Simulation summary

With r2SCAN+U, we obtain for trigonal CaNiTeO6 (P312, #149) a density of 4.89 g/cm³ and a formation energy with respect to competing phases of 8 meV/atom.